First-principles data

[MACE-MPA-0 (machine-learned potential)] Cs2Rb2OBr2 (I4/mmm): unit cell volume = 581.0 Å³, number of atoms in the cell = 14
[GFN1-xTB (tight binding)] CGeSi8 (R3m): unit cell volume (hexagonal axes, Z = 3) = 599.4 Å³, volume per atom = 19.98 Å³
[PET-OMat-S (machine-learned potential)] Ti2Fe2RhPdAl2 (P-4m2): unit cell volume (8 atoms) = 108.0 Å³
[DFT-PBEsol] YAG garnet: unit cell volume = 1725 Å³, number of formula units Z = 8, volume per atom = 10.78 Å³
[hybrid DFT (HSE06)] Ru3RhNiAl5 (P4mm): unit cell volume = 128.9 Å³, number of formula units Z = 1, volume per atom = 12.89 Å³
[MACE-MPA-0 (machine-learned potential)] CrHfC2 (R-3m): unit cell volume (hexagonal axes, Z = 3) = 122.0 Å³, volume per atom = 10.17 Å³
[MACE-MPA-0 (machine-learned potential)] Al4NiIr2Ru (P4mm): unit cell volume = 106.0 Å³, number of atoms in the cell = 8
[SevenNet-l3i5 (machine-learned potential)] Cd2SeTe (R3m): unit cell volume (hexagonal axes) = 397.3 Å³, number of formula units Z = 3, volume per atom = 33.11 Å³
[r²SCAN+rVV10] ThPbTe3 (Pnma): unit cell volume = 689.6 Å³, number of atoms in the cell = 20
[DFT-PBEsol] GaCuSi2O6 (R3): unit cell volume (hexagonal axes) = 268.2 Å³, number of formula units Z = 3
[PBEsol+D3(BJ)] CBrN (P4/nmm): unit cell volume = 127.3 Å³, number of atoms in the cell = 6
[DFT (r2SCAN)] Au2Zn2O3 (P2/c): unit cell volume = 746.5 Å³, number of formula units Z = 8
[optB88-vdW] NaK3F4 (Pm-3m): unit cell volume (8 atoms) = 142.6 Å³
[DFT (r2SCAN)] Ti3Rh2Ir (P4/mmm): unit cell volume (6 atoms) = 88.68 Å³
[vdW-DF] thortveitite-type scandium pyrogermanate (C2/m): unit cell volume = 292.9 Å³, number of atoms in the cell = 22, volume per atom = 13.31 Å³
[DFT-PBEsol] bismuth (P63/mmc): unit cell volume (2 atoms) = 60.02 Å³, volume per atom = 30.01 Å³
[r²SCAN+U] NaCoF4 (P21/c): unit cell volume (Z = 2) = 149.8 Å³
[AM05] Li8S3O (Pm-3m): unit cell volume = 160.8 Å³, number of formula units Z = 1
[DFT (r2SCAN)] InGa2Al3Sb6 (P3m1): unit cell volume = 362.1 Å³, number of formula units Z = 1
[DFT (r2SCAN)] LiYRhSb (F-43m): unit cell volume (Z = 4) = 290.1 Å³
[DFT (r2SCAN)] SrHg (Pm-3m): unit cell volume (2 atoms) = 62.42 Å³
[DFT (r2SCAN)] CuNaTe (P4/nmm): unit cell volume = 135.2 Å³, number of formula units Z = 2, volume per atom = 22.53 Å³
[MACE-MPA-0 (machine-learned potential)] tetragonal Ni2BaP4: unit cell volume (14 atoms) = 254.0 Å³, volume per atom = 18.14 Å³
[rev-vdW-DF2] AlBrF (P-1): unit cell volume = 131.6 Å³, number of atoms in the cell = 6, volume per atom = 21.93 Å³